Computed values

In4Ga4Al4P11N [No. 42] by r2SCAN => mean separation ⟨d⟩ between phosphorus and its 4 closest neighbors 2.427 Å